Task: estimate the EAM (force field) result for monoclinic Pt2Pd3 [C2/m, no. 12].
Answer: unit cell volume (Z = 2) 146.7 Å³

Task: estimate the r2SCAN meta-GGA result for tetragonal LiPd2Ag [I4/mmm, no. 139].
Answer: unit cell volume (Z = 4) 239.5 Å³ and volume per atom 14.97 Å³

Q: What does DFT (PBE) give for hexagonal HfGa [P-6m2, no. 187]?
A: The unit-cell volume is 39.14 Å³, the number of formula units Z is 1 and the volume per atom is 19.57 Å³.

Task: estimate the r²SCAN+rVV10 result for monoclinic SnP4O11 [C2/m, no. 12].
Answer: unit cell volume 903.7 Å³ and number of atoms in the cell 64

Q: What does r2SCAN meta-GGA give for TlAsS2 [R3m]?
A: The volume of the conventional unit cell (hexagonal axes, Z = 3) is 278.7 Å³.

Q: What does DFT (PBE) give for VTi2NbSi8 [Amm2]?
A: The unit cell volume is 343.2 Å³ and the number of atoms in the cell is 24.

Q: What does DFT-LDA give for cubic Cs2SiF6 [Fm-3m, no. 225]?
A: The volume of the unit cell (Z = 4) is 630.8 Å³.

Q: What does r2SCAN meta-GGA give for Ga5AlAs4Sb2 [Pmm2]?
A: The unit cell volume (Z = 1) is 296.5 Å³.